Calculated properties

With r2SCAN+rVV10, we obtain for YInSe$_{2}$ (space group R-3m) a unit cell volume (hexagonal axes, 12 atoms) of 336.2 Å³ and a volume per atom of 28.02 Å³.
With r2SCAN+U, we obtain for Co$_{2}$B$_{2}$O$_{5}$ (space group P-1) a unit cell volume (18 atoms) of 175.3 Å³.
Calculations on ordered LuMg$_{0.5}$Cd$_{1.5}$ (space group Pmm2) with r2SCAN+rVV10 yield a cell volume (6 atoms) of 137.8 Å³.
With r2SCAN, we obtain for Li$_{2}$AgP$_{2}$O$_{7}$ (space group C2/c) a unit cell volume of 625.0 Å³ and a number of atoms in the cell of 48.
With PBEsol, we obtain for cadmoindite (CdIn$_{2}$S$_{4}$) a unit cell volume of 1279 Å³ and a number of formula units Z of 8.
With optB86b-vdW, we obtain for RbAcS$_{2}$ (space group P6$_{3}$/mmc) a cell volume V of 258.0 Å³ and a number of formula units Z of 2.
With PBE+D3, we obtain for BiCdO$_{2}$Cl (space group P2$_{1}$/m) a cell volume (10 atoms) of 190.6 Å³.
With r2SCAN+rVV10, we obtain for β-SnSe a conventional cell volume (Z = 4) of 212.5 Å³.
Calculations on fcc Sn with GFN1-xTB (tight binding) yield a volume of the unit cell (4 atoms) of 80.63 Å³.
With HSEsol, we obtain for CuFeSe2 (space group P-42m) a cell volume V (Z = 2) of 172.4 Å³ and a volume per atom of 21.55 Å³.
With PBE, we obtain for TlGaBi$_{2}$ (space group P4/mmm) a cell volume (4 atoms) of 117.9 Å³ and a volume per atom of 29.47 Å³.
With r2SCAN+rVV10, we obtain for Ga$_{2}$GeTe$_{4}$ (space group Pnma) a volume of the unit cell of 826.6 Å³, a number of atoms in the cell of 28 and a volume per atom of 29.52 Å³.